{"formula": "ZnSe", "sg": "R3m", "xc": "r2SCAN", "remark": "signs depend on the cell's orientation", "ionic contribution to the clamped EO tensor element r33 [pm/V]": -0.27, "ionic contribution to the clamped EO tensor element r13 [pm/V]": 0.16, "ionic contribution to the clamped EO tensor element r51 [pm/V]": 0.15, "ionic contribution to the clamped EO tensor element r22 [pm/V]": 0.06}
{"formula": "SrB2Se6", "sg": "Cmc2_1", "xc": "r2SCAN and r2SCAN+rVV10", "remark": "signs depend on the cell's orientation", "ionic contribution to the clamped EO tensor element r51 [pm/V]": 1.15, "ionic contribution to the clamped EO tensor element r23 [pm/V]": 0.66, "ionic contribution to the clamped EO tensor element r33 [pm/V]": 0.00, "ionic contribution to the clamped EO tensor element r42 [pm/V]": 0.19, "ionic contribution to the clamped EO tensor element r13 [pm/V]": -0.52}
{"formula": "ZnCl2", "sg": "Pna21", "xc": "r2SCAN and r2SCAN+rVV10", "remark": "signs depend on the cell's orientation", "ionic contribution to the clamped EO tensor element r33 [pm/V]": -1.71, "ionic contribution to the clamped EO tensor element r23 [pm/V]": 1.31, "ionic contribution to the clamped EO tensor element r51 [pm/V]": 1.16, "ionic contribution to the clamped EO tensor element r13 [pm/V]": 0.91, "ionic contribution to the clamped EO tensor element r42 [pm/V]": 0.50}
{"formula": "MgHg2S3", "sg": "Imm2", "xc": "r2SCAN and r2SCAN+rVV10", "remark": "signs depend on the cell's orientation", "ionic contribution to the clamped EO tensor element r51 [pm/V]": 7.57, "ionic contribution to the clamped EO tensor element r13 [pm/V]": 5.73, "ionic contribution to the clamped EO tensor element r42 [pm/V]": -4.52, "ionic contribution to the clamped EO tensor element r23 [pm/V]": -3.61, "ionic contribution to the clamped EO tensor element r33 [pm/V]": 0.13}
{"formula": "Mo2Te3Se", "sg": "P3m1", "xc": "r2SCAN and r2SCAN+rVV10", "remark": "signs depend on the cell's orientation", "ionic contribution to the clamped EO tensor element r33 [pm/V]": 0.36, "ionic contribution to the clamped EO tensor element r51 [pm/V]": 0.04, "ionic contribution to the clamped EO tensor element r13 [pm/V]": 0.07, "ionic contribution to the clamped EO tensor element r22 [pm/V]": 0.03}
{"formula": "CdP2", "sg": "I4_122", "xc": "r2SCAN", "remark": "signs depend on the cell's orientation", "ionic contribution to the clamped EO tensor element r41 [pm/V]": 0.00}
{"formula": "SrCaB5O9Cl·H2O", "sg": "P1", "xc": "r2SCAN", "remark": "signs depend on the cell's orientation", "ionic contribution to the clamped EO tensor element r42 [pm/V]": 2.61, "ionic contribution to the clamped EO tensor element r12 [pm/V]": 2.60, "ionic contribution to the clamped EO tensor element r62 [pm/V]": -1.94, "ionic contribution to the clamped EO tensor element r51 [pm/V]": 1.04, "ionic contribution to the clamped EO tensor element r32 [pm/V]": 1.42, "ionic contribution to the clamped EO tensor element r13 [pm/V]": 0.87}
{"formula": "Ga2AlAsSe3", "sg": "Cm", "xc": "r2SCAN and r2SCAN+rVV10", "remark": "signs depend on the cell's orientation", "ionic contribution to the clamped EO tensor element r42 [pm/V]": 0.07, "ionic contribution to the clamped EO tensor element r23 [pm/V]": -0.05, "ionic contribution to the clamped EO tensor element r31 [pm/V]": 0.19, "ionic contribution to the clamped EO tensor element r53 [pm/V]": -0.02, "ionic contribution to the clamped EO tensor element r11 [pm/V]": 0.90, "ionic contribution to the clamped EO tensor element r33 [pm/V]": 0.09}